DFT results

[r²SCAN+U and HSE06] MnLiKO2 (C2/m): high-frequency dielectric constant = 3.17, lattice contribution to the static dielectric constant = 6.29, refr. index = 1.78, double refraction = 0.057, reflectivity below the band gap = 0.079, electronic polarizability = 6.72 Å³ per formula unit
[HSE06] CaSr2BaSb2O (I4mm): high-frequency dielectric constant = 7.28, refr. index = 2.70, double refraction = 0.061, reflectivity below the band gap = 0.211, electronic polarizability = 34.8 Å³ per formula unit
[HSE06] ScAlCO (P63mc): high-frequency dielectric constant = 6.40, refr. index = 2.53, double refraction = 0.334, reflectivity below the band gap = 0.188, electronic polarizability = 7.12 Å³ per formula unit
[PBEsol+U] IrSrO4 (C2/c): high-frequency dielectric constant = 9.21, lattice contribution to the static dielectric constant = 7.67, refr. index = 3.03, double refraction = 1.216, reflectivity below the band gap = 0.254, electronic polarizability = 15.6 Å³ per formula unit
[r²SCAN+U and HSE06] Ta3W(PO4)6 (R3): high-frequency dielectric constant = 3.16, lattice contribution to the static dielectric constant = 5.87, refr. index = 1.78, double refraction = 0.022, reflectivity below the band gap = 0.078, electronic polarizability = 48.6 Å³ per formula unit
[HSE06] CuMg2P2O8 (P-1): high-frequency dielectric constant = 2.75, refr. index = 1.66, double refraction = 0.110, reflectivity below the band gap = 0.061, electronic polarizability = 12.6 Å³ per formula unit
[r²SCAN and r²SCAN+rVV10] BiSbTe3 (R3m): high-frequency dielectric constant = 29.7, lattice contribution to the static dielectric constant = 75.3, refr. index = 5.45, double refraction = 1.248, reflectivity below the band gap = 0.476, electronic polarizability = 36.7 Å³ per formula unit
[HSE06] Ba3ZnB5O14P (Pmn21): high-frequency dielectric constant = 2.79, refr. index = 1.67, double refraction = 0.035, reflectivity below the band gap = 0.063, electronic polarizability = 27.0 Å³ per formula unit; vs measured: size of the birefringence = 0.033 (single crystal, at 1064 nm, minimum deviation)
[HSE06] orthorhombic RhLaO3: high-frequency dielectric constant = 6.51, refr. index = 2.55, double refraction = 0.051, reflectivity below the band gap = 0.191, electronic polarizability = 9.69 Å³ per formula unit
[HSE06] PbBeF4 (Pnma): high-frequency dielectric constant = 2.50, refr. index = 1.58, double refraction = 0.013, reflectivity below the band gap = 0.051, electronic polarizability = 6.48 Å³ per formula unit; vs measured: PbBeF4 (phase not stated): refractive index = 1.62 (at 589 nm, greatest principal value)
[r2SCAN] Ga2ZnS4 (Fd-3m): high-frequency dielectric constant = 6.97, frequency of the softest optical mode at the Brillouin-zone center = 75 cm-1, highest Γ-point phonon frequency including LO–TO splitting = 397 cm-1
[r²SCAN+U and HSE06] MnNiCa3O6 (R-3c): high-frequency dielectric constant = 4.27, lattice contribution to the static dielectric constant = 10.4, refr. index = 2.07, double refraction = 0.163, reflectivity below the band gap = 0.121, electronic polarizability = 15.7 Å³ per formula unit
[HSE06] olivine-type ScLiSiO4: high-frequency dielectric constant = 3.08, refr. index = 1.75, double refraction = 0.041, reflectivity below the band gap = 0.075, electronic polarizability = 7.30 Å³ per formula unit
[HSE06] AlGaSr2S5 (Cmc21): high-frequency dielectric constant = 5.03, refr. index = 2.24, double refraction = 0.078, reflectivity below the band gap = 0.147, electronic polarizability = 27.4 Å³ per formula unit
[r2SCAN] SrSc2O4 (Fd-3m): high-frequency dielectric constant = 3.83, lattice contribution to the static dielectric constant = 15.6, refr. index = 1.96, double refraction = 0.000, reflectivity below the band gap = 0.105, electronic polarizability = 11.5 Å³ per formula unit
[r²SCAN and r²SCAN+rVV10] MoOF4 (P21/c): high-frequency dielectric constant = 2.46, lattice contribution to the static dielectric constant = 2.10, refr. index = 1.57, double refraction = 0.029, reflectivity below the band gap = 0.049, electronic polarizability = 6.59 Å³ per formula unit
[r2SCAN] Sr2TmNbO6 (Imm2) (remark: has imaginary modes): high-frequency dielectric constant = 4.18, refr. index = 2.04, double refraction = 0.007, reflectivity below the band gap = 0.118, electronic polarizability = 17.5 Å³ per formula unit, highest infrared-active longitudinal optical mode frequency = 858 cm-1
[r²SCAN+U and HSE06] NiCr3P4O16 (Pm): high-frequency dielectric constant = 4.02, lattice contribution to the static dielectric constant = 3.93, refr. index = 2.00, double refraction = 0.242, reflectivity below the band gap = 0.112, electronic polarizability = 30.9 Å³ per formula unit
[r2SCAN] SrBeSiO7B2 (R3): high-frequency dielectric constant = 2.45, frequency of the softest optical mode at the Brillouin-zone center = -47 cm-1, highest Γ-point phonon frequency including LO–TO splitting = 1453 cm-1
[HSE06] WTaO5 (C2/c): high-frequency dielectric constant = 5.50, refr. index = 2.35, double refraction = 0.331, reflectivity below the band gap = 0.162, electronic polarizability = 12.2 Å³ per formula unit
[HSE06] MnCN2 (R-3m): high-frequency dielectric constant = 4.39, refr. index = 2.10, double refraction = 0.740, reflectivity below the band gap = 0.125, electronic polarizability = 5.77 Å³ per formula unit
[r²SCAN and r²SCAN+rVV10] AgCN (R3m): high-frequency dielectric constant = 3.61, lattice contribution to the static dielectric constant = 2.48, refr. index = 1.90, double refraction = 0.370, reflectivity below the band gap = 0.096, electronic polarizability = 5.57 Å³ per formula unit; vs measured: refractive index = 1.94 (trigonal, at 589 nm, along c)
[r²SCAN and r²SCAN+rVV10] Bi4Te5S (Cm): high-frequency dielectric constant = 22.2, lattice contribution to the static dielectric constant = 60.0, refr. index = 4.72, double refraction = 1.000, reflectivity below the band gap = 0.423, electronic polarizability = 70.3 Å³ per formula unit
[HSE06] CrZnMg14O16 (Pmmm): high-frequency dielectric constant = 3.20, refr. index = 1.79, double refraction = 0.026, reflectivity below the band gap = 0.080, electronic polarizability = 30.5 Å³ per formula unit
[HSE06] SrLiP (P63/mmc): high-frequency dielectric constant = 6.86, refr. index = 2.62, double refraction = 0.232, reflectivity below the band gap = 0.200, electronic polarizability = 10.5 Å³ per formula unit
[HSE06] YBr3 (R-3): high-frequency dielectric constant = 3.24, refr. index = 1.80, double refraction = 0.080, reflectivity below the band gap = 0.082, electronic polarizability = 14.0 Å³ per formula unit
[HSE06] Fe3Sb4O6F6 (R3m): high-frequency dielectric constant = 3.29, refr. index = 1.81, double refraction = 0.003, reflectivity below the band gap = 0.084, electronic polarizability = 29.5 Å³ per formula unit
[HSE06] MoZnMg2N4 (I-42m): high-frequency dielectric constant = 5.33, refr. index = 2.31, double refraction = 0.194, reflectivity below the band gap = 0.156, electronic polarizability = 14.2 Å³ per formula unit
[HSEsol] Li2SnTeO6 (Pnn2): high-frequency dielectric constant = 3.38, frequency of the softest optical mode at the Brillouin-zone center = 76 cm-1, highest Γ-point phonon frequency including LO–TO splitting = 824 cm-1
[HSE06] LaFe3B4O12 (R32): high-frequency dielectric constant = 3.90, refr. index = 1.97, double refraction = 0.087, reflectivity below the band gap = 0.107, electronic polarizability = 24.2 Å³ per formula unit
[r2SCAN] PdRb2As2 (Cmcm): high-frequency dielectric constant = 6.88
[r²SCAN and r²SCAN+rVV10] La4N2Te3 (Pnma): high-frequency dielectric constant = 7.96, lattice contribution to the static dielectric constant = 11.9, refr. index = 2.82, double refraction = 0.105, reflectivity below the band gap = 0.227, electronic polarizability = 42.9 Å³ per formula unit